r2SCAN run on Ag2BGaS4 (I-4) (remark: signs depend on the cell's orientation) finished: Pockels tensor component r41 (electronic part) = -1.43 pm/V, Pockels tensor component r63 (electronic part) = -1.34 pm/V, Pockels tensor component r51 (electronic part) = 1.64 pm/V, Pockels tensor component r13 (electronic part) = 1.54 pm/V
r2SCAN run on CrN4Zn3 (Pmn21) (remark: signs depend on the cell's orientation) finished: Pockels tensor component r23 (electronic part) = -1.74 pm/V, Pockels tensor component r42 (electronic part) = -1.60 pm/V, Pockels tensor component r13 (electronic part) = -0.92 pm/V, Pockels tensor component r51 (electronic part) = -0.88 pm/V, Pockels tensor component r33 (electronic part) = 2.17 pm/V
r2SCAN run on SrMgSF2 (P4mm) (remark: signs depend on the cell's orientation) finished: Pockels tensor component r13 (electronic part) = 0.32 pm/V, Pockels tensor component r51 (electronic part) = 0.36 pm/V, Pockels tensor component r33 (electronic part) = -0.81 pm/V
r2SCAN run on CdMgO2 (Cm) (remark: signs depend on the cell's orientation) finished: Pockels tensor component r42 (electronic part) = 2.79 pm/V, Pockels tensor component r23 (electronic part) = 2.77 pm/V, Pockels tensor component r11 (electronic part) = -2.29 pm/V, Pockels tensor component r31 (electronic part) = 1.06 pm/V, Pockels tensor component r53 (electronic part) = 1.07 pm/V, Pockels tensor component r21 (electronic part) = 0.78 pm/V
r2SCAN run on 18H-SiC (P3m1) (remark: signs depend on the cell's orientation) finished: Pockels tensor component r51 (electronic part) = 0.52 pm/V, Pockels tensor component r13 (electronic part) = 0.54 pm/V, Pockels tensor component r33 (electronic part) = -0.82 pm/V, Pockels tensor component r22 (electronic part) = 0.00 pm/V
r2SCAN run on AsIrS (Pca21) (remark: signs depend on the cell's orientation) finished: Pockels tensor component r33 (electronic part) = 0.10 pm/V, Pockels tensor component r23 (electronic part) = 0.13 pm/V, Pockels tensor component r42 (electronic part) = 0.13 pm/V, Pockels tensor component r13 (electronic part) = 0.00 pm/V, Pockels tensor component r51 (electronic part) = 0.00 pm/V
r2SCAN run on CdSSeZn (P3m1) (remark: signs depend on the cell's orientation) finished: Pockels tensor component r33 (electronic part) = 2.29 pm/V, Pockels tensor component r51 (electronic part) = -1.07 pm/V, Pockels tensor component r13 (electronic part) = -1.09 pm/V, Pockels tensor component r22 (electronic part) = 0.61 pm/V
r2SCAN run on eulytine (Bi4O12Si3) (remark: signs depend on the cell's orientation) finished: Pockels tensor component r41 (electronic part) = -0.34 pm/V